ReRuB in Cmmm
functional: r2SCAN, with independent particles
film extinction coefficient at 365 nm: 2.88
optical constant n of the film at a wavelength of 365 nm: 2.60